We ran PET-OMAD-S (machine-learned potential) on L12 Pd<sub>3</sub>Sn and found that its formation energy is -0.55 eV atom⁻¹.